At the DFT-r2SCAN level, Zr3Ag2 [I4/mmm] shows a mean Bader basin volume (Zr) of 18.4 Å³ and a mean Bader basin volume (Ag) of 23.7 Å³.
According to DFT-r2SCAN, URuAl [P-62m] has a mean Bader basin volume (U) of 20.5 Å³, a mean Bader basin volume (Ru) of 25.6 Å³ and a mean Bader basin volume (Al) of 9.1 Å³.
According to DFT-r2SCAN, Ba3Ag3Sn [C2/m] has a mean Bader basin volume (Ba) of 33.0 Å³, a mean Bader basin volume (Ag) of 36.4 Å³ and a mean Bader basin volume (Sn) of 39.9 Å³.
According to DFT-r2SCAN, Mn3Si2Se6 [P-31c] has a mean Bader basin volume (Mn) of 12.8 Å³, a mean Bader basin volume (Si) of 10.6 Å³ and a mean Bader basin volume (Se) of 31.3 Å³.
According to DFT-r2SCAN, Ta3P6TeO24 [R3] has a mean Bader basin volume (Ta) of 9.5 Å³, a mean Bader basin volume (P) of 2.8 Å³, a mean Bader basin volume (Te) of 13.5 Å³ and a mean Bader basin volume (O) of 16.5 Å³.
According to r²SCAN+rVV10, CsTlThBr6 [P-31c] has a mean Bader basin volume (Cs) of 41.6 Å³, a mean Bader basin volume (Tl) of 34.3 Å³, a mean Bader basin volume (Th) of 21.3 Å³ and a mean Bader basin volume (Br) of 42.2 Å³.
At the r²SCAN+rVV10 level, CuNb2Te4 [P3m1] shows a mean Bader basin volume (Cu) of 15.5 Å³, a mean Bader basin volume (Nb) of 16.3 Å³ and a mean Bader basin volume (Te) of 31.6 Å³.
At the DFT-r2SCAN level, RbTi2(PO4)3 [R-3c] shows a mean Bader basin volume (Rb) of 25.1 Å³, a mean Bader basin volume (Ti) of 6.8 Å³, a mean Bader basin volume (P) of 2.7 Å³ and a mean Bader basin volume (O) of 15.6 Å³.
At the DFT-r2SCAN level, YCo2Ga [Pmma] shows a mean Bader basin volume (Y) of 15.7 Å³, a mean Bader basin volume (Co) of 14.0 Å³ and a mean Bader basin volume (Ga) of 22.2 Å³.
At the DFT-r2SCAN level, Ca6Mg5Sn [Cmmm] shows a mean Bader basin volume (Ca) of 17.6 Å³, a mean Bader basin volume (Mg) of 40.7 Å³ and a mean Bader basin volume (Sn) of 55.2 Å³.
At the DFT-r2SCAN level, Y2TiRh5B2 [P4/mbm] shows a mean Bader basin volume (Y) of 12.9 Å³, a mean Bader basin volume (Ti) of 10.2 Å³, a mean Bader basin volume (Rh) of 18.3 Å³ and a mean Bader basin volume (B) of 8.2 Å³.
According to r²SCAN+rVV10, CsNa2VSe4 [I-42m] has a mean Bader basin volume (Cs) of 37.8 Å³, a mean Bader basin volume (Na) of 11.3 Å³, a mean Bader basin volume (V) of 10.9 Å³ and a mean Bader basin volume (Se) of 43.9 Å³.
At the DFT-r2SCAN level, MgH2Se2O8 [P2_1/c] shows a mean Bader basin volume (Mg) of 4.7 Å³, a mean Bader basin volume (H) of 1.6 Å³, a mean Bader basin volume (Se) of 8.2 Å³ and a mean Bader basin volume (O) of 16.7 Å³.
According to r²SCAN+rVV10, InTeS2 [R-3m] has a mean Bader basin volume (In) of 14.9 Å³, a mean Bader basin volume (Te) of 34.1 Å³ and a mean Bader basin volume (S) of 25.8 Å³.
According to DFT-r2SCAN, BaNiPuS3 [Cmcm] has a mean Bader basin volume (Ba) of 25.9 Å³, a mean Bader basin volume (Ni) of 13.3 Å³, a mean Bader basin volume (Pu) of 19.0 Å³ and a mean Bader basin volume (S) of 26.4 Å³.
At the DFT-r2SCAN level, VMoSi [P-62m] shows a mean Bader basin volume (V) of 10.1 Å³, a mean Bader basin volume (Mo) of 15.7 Å³ and a mean Bader basin volume (Si) of 15.2 Å³.
According to r²SCAN+U, Cr7(PO4)6 [P-1] has a mean Bader basin volume (Cr) of 9.3 Å³, a mean Bader basin volume (P) of 2.7 Å³ and a mean Bader basin volume (O) of 13.3 Å³.
According to r²SCAN+rVV10, C3H4Cl2N4O4 [Cc] has a mean Bader basin volume (C) of 6.8 Å³, a mean Bader basin volume (H) of 5.3 Å³, a mean Bader basin volume (O) of 15.4 Å³, a mean Bader basin volume (N) of 9.6 Å³ and a mean Bader basin volume (Cl) of 27.1 Å³.
At the DFT-r2SCAN level, Rh4Pt5Cu [P4/mmm] shows a mean Bader basin volume (Rh) of 13.5 Å³, a mean Bader basin volume (Pt) of 15.9 Å³ and a mean Bader basin volume (Cu) of 10.2 Å³.
According to DFT-r2SCAN, Nb2PtAl [P4/mmm] has a mean Bader basin volume (Nb) of 15.1 Å³, a mean Bader basin volume (Pt) of 25.1 Å³ and a mean Bader basin volume (Al) of 9.9 Å³.
At the DFT-r2SCAN level, Ca6Al7 [R-3m] shows a mean Bader basin volume (Ca) of 19.0 Å³ and a mean Bader basin volume (Al) of 29.1 Å³.
According to DFT-r2SCAN, Ca3Pm2UN6 [C2/m] has a mean Bader basin volume (Ca) of 12.7 Å³, a mean Bader basin volume (Pm) of 16.7 Å³, a mean Bader basin volume (U) of 15.2 Å³ and a mean Bader basin volume (N) of 16.6 Å³.
According to DFT-r2SCAN, VNi4Pd3 [I4/mmm] has a mean Bader basin volume (V) of 9.5 Å³, a mean Bader basin volume (Ni) of 11.2 Å³ and a mean Bader basin volume (Pd) of 15.0 Å³.
At the DFT-r2SCAN level, double perovskite Sr2CaTeO6 shows a mean Bader basin volume (Sr) of 16.7 Å³, a mean Bader basin volume (Ca) of 11.0 Å³, a mean Bader basin volume (Te) of 8.3 Å³ and a mean Bader basin volume (O) of 14.5 Å³.
According to DFT-r2SCAN, TiV3Fe4 [P4/mmm] has a mean Bader basin volume (Ti) of 10.2 Å³, a mean Bader basin volume (V) of 10.7 Å³ and a mean Bader basin volume (Fe) of 15.2 Å³.
According to DFT-r2SCAN, Ba2Pd6InAs [R-3m] has a mean Bader basin volume (Ba) of 28.2 Å³, a mean Bader basin volume (Pd) of 22.7 Å³, a mean Bader basin volume (In) of 20.8 Å³ and a mean Bader basin volume (As) of 18.6 Å³.
At the r²SCAN+rVV10 level, Ba2AuP3 [P2_1/c] shows a mean Bader basin volume (Ba) of 26.3 Å³, a mean Bader basin volume (Au) of 25.9 Å³ and a mean Bader basin volume (P) of 25.0 Å³.
According to r²SCAN+rVV10, C11H19Cl2FeN2PS [P-1] has a mean Bader basin volume (Cl) of 34.5 Å³.
At the r²SCAN+rVV10 level, CrTe5 [P2/m] shows a mean Bader basin volume (Cr) of 12.5 Å³ and a mean Bader basin volume (Te) of 32.5 Å³.
At the r²SCAN+U+rVV10 level, Tl2PbMnBr6 [R-3] shows a mean Bader basin volume (Tl) of 34.4 Å³, a mean Bader basin volume (Pb) of 24.9 Å³, a mean Bader basin volume (Mn) of 12.1 Å³ and a mean Bader basin volume (Br) of 37.3 Å³.
According to DFT-r2SCAN, Mg2IrSn [P6_3/mmc] has a mean Bader basin volume (Mg) of 6.5 Å³, a mean Bader basin volume (Ir) of 38.1 Å³ and a mean Bader basin volume (Sn) of 25.5 Å³.
According to DFT-r2SCAN, SrAu3Ge3 [P2_1/m] has a mean Bader basin volume (Sr) of 18.1 Å³, a mean Bader basin volume (Au) of 27.7 Å³ and a mean Bader basin volume (Ge) of 20.7 Å³.